Simulation summary

We ran r2SCAN with HSE06 band edges on the In_Zn defect in spinel ZnRh2O4 (in the growth that favours it most) (remark: further charges may be stable) and found that its formation energy with Fermi level at valence band top (charge 0) is 2.35 eV. We ran r2SCAN+rVV10 on F-43m SiC(100) on I-4m2 KGa3(112) and found that its shortest distance across is 1.91 Å. When a slab cut parallel to the (010) plane of TiRh2 (about 12 Å thick) is calculated with DFT-LDA, the density of states within about 0.2 eV of the Fermi level is 0.850 states/eV per atom. When tetragonal LaCu2Ga2 [I4/mmm] is calculated with r²SCAN, the electrons per atom (filled shells, La 5d) is 2.2, the band centre from the Fermi level (filled shells, La 5d) is -2.20 eV, the electrons per atom (filled shells, La 4f) is 0.1, the band centre from the Fermi level (filled shells, La 4f) is -1.76 eV, the electrons per atom (filled shells, Cu 3d) is 9.7 and the band centre from the Fermi level (filled shells, Cu 3d) is -3.10 eV. We ran r²SCAN on orthorhombic Zr3AgN [Cmcm] and found that its unscreened plasma energy of free electrons is 3.14 eV, its least unscreened plasma energy over polarisations is 2.68 eV, its lowest plasmon is 14.88 eV, its plasmonic quality −ε1/ε2 at 633 nm is 0.02, its sunlight absorbed by an opaque piece is 46 % and its daylight through a 10 nm film is 25 %. When tetragonal Ag2Ga2Sn [P4/mbm] is calculated with r²SCAN, the field gradient Vzz (Sn) is -7.67 ×10²¹ V/m² and the field gradient's asymmetry (Sn) is 0.00. When orthorhombic MoNiPd [Imm2] is calculated with r²SCAN, the absorption of a small sphere in water (400 to 700 nm) is 7.5 μm²/μm³ and the absorption of a small sphere in water (700 to 1350 nm) is 3.3 μm²/μm³. We ran r2SCAN with HSE06 band edges on the Ni2Si–Si (100) interface, with interfacial Zn (remark: this method failed its lab check) and found that its electron barrier is 0.58 eV and its hole barrier is 0.54 eV. When Sc3IrGa3Sn2 [P-62m] is calculated with r²SCAN, the electrons per atom (filled shells, Sc 3d) is 1.9, the band centre from the Fermi level (filled shells, Sc 3d) is -2.30 eV, the electrons per atom (filled shells, Ir 5d) is 8.0, the band centre from the Fermi level (filled shells, Ir 5d) is -3.40 eV, the electrons per atom (filled shells, Ga 4s) is 1.1 and the band centre from the Fermi level (filled shells, Ga 4s) is -7.36 eV. We ran r2SCAN+D3(BJ) on monoclinic H4SnP2F2 [C2/m] and found that its lowest optical phonon at the zone centre (negative if imaginary) is 64.79 cm⁻¹. We ran r2SCAN+rVV10 on rhombohedral Y3MgIn3Te8 [R-3m] and found that its resistivity times mean free path along worst axis is 44.6 ×10⁻¹⁶ Ω m². We ran r²SCAN on tetragonal Mg2Pt6B [P4/mmm] and found that its elastic constant (C11) is 322 GPa, its elastic constant (C12) is 105 GPa, its elastic constant (C13) is 163 GPa, its elastic constant (C33) is 272 GPa, its elastic constant (C44) is 72.3 GPa and its elastic constant (C66) is 23.6 GPa. We ran r²SCAN on LaNiSiH [P4/nmm] and found that its electrons per atom (filled shells, Si 3p) is 3.0, its band centre from the Fermi level (filled shells, Si 3p) is -3.00 eV, its electrons per atom (filled shells, H 1s) is 1.1 and its band centre from the Fermi level (filled shells, H 1s) is -4.07 eV. We ran r²SCAN on Y3MnCo3 [C2/m] and found that its states at the Fermi level is 0.30 per eV per atom. We ran r2SCAN+rVV10 on Pnma Sr3SiO(100) on R-3c GaF3(10-14) and found that its work of separation is 2.61 J/m², its shortest distance across is 2.26 Å and its interface dipole is -3.82 eV. When tetragonal CeTiGe [I4/mmm] is calculated with r²SCAN, the resistivity times mean free path along worst axis is 119 ×10⁻¹⁶ Ω m² and the spin polarisation of current is 21 %.